Simulation summary

* tantalum digermanide (space group P6<sub>2</sub>22): G0W0@r2SCAN G0W0 quasiparticle lifetime of electrons 2 eV above the Fermi level 13.6 fs, G0W0 electron inelastic mean free path at 2 eV 4.9 nm, G0W0 electron inelastic mean free path at 5 eV 1.3 nm, quasihole lifetime at 2 eV from one-shot GW 14.6 fs, hole λ<sub>inel</sub> (2 eV, G₀W₀) 4.4 nm
* Y<sub>4</sub>AlS<sub>3</sub> (space group Cmmm): r²SCAN (remark: metallic, and in good metals electrons carry most of the heat) B/G ratio 1.60, longitudinal speed of sound 5.75 km/s, shear wave velocity 3.36 km/s, mean acoustic wave velocity 3.72 km/s, Debye temp. 392 K, minimum lattice thermal conductivity 0.86 W/(m K)